- MgAgAu6 [P-6m2]: r²SCAN mean Bader effective charge QB of Mg 1.65 e, mean Bader effective charge QB of Ag 0.30 e, mean Bader effective charge QB of Au -0.33 e